Calculated properties

MnPtCuZn (F-43m); DFT-r2SCAN; mean Bader charge on manganese atoms 0.89 e; mean Bader charge on platinum atoms -1.26 e; mean Bader charge on copper atoms -0.04 e; mean Bader charge on zinc atoms 0.42 e